| Compound | Symmetry | Method | Result |
|---|---|---|---|
| Cs7MgPd4I24 | Cm | r²SCAN | volume of the unit cell (72 atoms) 3028 Å³; volume per atom 42.05 Å³ |
| tetragonal SrTiO3 | I4/mcm | PET-OMat-S (machine-learned potential) | volume of the unit cell 244.7 Å³; number of atoms in the cell 20 |
| Li1 Na3 S6 Sb2 | C2/m | r²SCAN | volume of the unit cell 500.9 Å³; number of formula units Z 2 |
| Mg | Fm-3m | PET-OMat-S (machine-learned potential) | volume of the unit cell 91.40 Å³; number of atoms in the cell 4 |